Calculated properties

GGA-PBEsol predicts that Mg3GeN [Pm-3m] has a Poisson's ratio (Hill average) of 0.279, a longitudinal speed of sound in a polycrystal of 6.403 km/s, a transverse speed of sound in a polycrystal of 3.547 km/s and an elastic Debye temperature of 474.8 K.